IrTeSe (space group P3m1) by r2SCAN+rVV10 => Ir 5d contribution to N(E_F) in states per eV per Ir atom 0.63, Te 5s contribution to N(E_F) in states per eV per Te atom 0.016, Te 5p contribution to N(E_F) in states per eV per Te atom 0.55, Se 4p contribution to N(E_F) in states per eV per Se atom 0.68
NiGa2S4 (space group P-3m1), at 600 kelvin by r2SCAN+rVV10 => median phonon group velocity (heat-carrying modes, κ_max direction) 2.3 km s⁻¹, median relaxation time τ of the heat carriers in the direction of maximum thermal conductivity 11 ps
FeCoPt4Ni2 (space group I4/mmm), (100) surface, 7.6 Å film by HSE12s => mean density of states in a window of roughly ±0.2 eV centred on E_F 0.310 states/eV per atom, spin polarization around the Fermi energy -43.50 %, largest on-site spin moment 3.803 Bohr magnetons
ZnSiAsP (space group I212121), point defect Al_Zn, growth conditions giving the lowest defect formation energy by r2SCAN with HSE06 band edges => formation energy at the VBM for charge state +1 -0.59 eV, formation energy at the VBM for charge state 0 1.19 eV, formation energy at the VBM for charge state -1 3.41 eV